Simulation summary

Task: estimate the r2SCAN+U result for Ba2NpO2(PO4)2 (space group C2/m).
Answer: minimum P–O interatomic distance 1.52 Å, minimum Np–O interatomic distance 1.76 Å and minimum Ba–O interatomic distance 2.66 Å

Task: estimate the r2SCAN result for PrAlO3 (space group R-3c).
Answer: minimum Al–O interatomic distance 1.90 Å and minimum Pr–O interatomic distance 2.45 Å

Task: estimate the r2SCAN+rVV10 result for TlCdAsBr₆ (space group P312, No. 149).
Answer: minimum As–Br interatomic distance 2.66 Å, minimum Cd–Br interatomic distance 2.77 Å and minimum Tl–Br interatomic distance 3.23 Å

Q: What does r2SCAN give for Ni₅Ga₃Si₂ (space group Cmcm, No. 63)?
A: The minimum Ni–Si interatomic distance is 2.35 Å and the minimum Ni–Ga interatomic distance is 2.39 Å.

Q: What does r2SCAN+rVV10 give for BaSrCdAs₂ (space group Cmc2₁, No. 36)?
A: The minimum Cd–As interatomic distance is 2.71 Å, the minimum Sr–As interatomic distance is 3.06 Å and the minimum Ba–As interatomic distance is 3.26 Å.

Task: estimate the r2SCAN+rVV10 result for BN (space group P6̄m2, No. 187).
Answer: minimum B–N interatomic distance 1.44 Å

Q: What does r2SCAN+U+rVV10 give for Rb₂TlVI₆ (space group R3̄, No. 148)?
A: The minimum V–I interatomic distance is 2.79 Å, the minimum Tl–I interatomic distance is 3.36 Å and the minimum Rb–I interatomic distance is 3.65 Å.

Q: What does r2SCAN+rVV10 give for C₆H₄N₃Cl (space group P1̄, No. 2)?
A: The minimum C–H interatomic distance is 1.08 Å, the minimum C–N interatomic distance is 1.32 Å and the minimum C–Cl interatomic distance is 1.69 Å.

Task: estimate the r2SCAN result for Pd₉Cu₂Sb (space group P4/mmm, No. 123).
Answer: minimum Pd–Cu interatomic distance 2.68 Å, Pd–Pd nearest-neighbor distance 2.69 Å and minimum Pd–Sb interatomic distance 2.80 Å

Q: What does r2SCAN+rVV10 give for CsLuUS5 (space group Cmcm)?
A: The S–S nearest-neighbor distance is 2.09 Å, the minimum Lu–S interatomic distance is 2.64 Å, the minimum U–S interatomic distance is 2.78 Å and the minimum Cs–S interatomic distance is 3.53 Å.

Task: estimate the r2SCAN+rVV10 result for Dy₂CdS₄ (space group Fd3̄m, No. 227).
Answer: minimum Cd–S interatomic distance 2.55 Å and minimum Dy–S interatomic distance 2.72 Å

Q: What does r2SCAN give for NaErO2 (space group R-3m)?
A: The minimum Er–O interatomic distance is 2.26 Å and the minimum Na–O interatomic distance is 2.50 Å.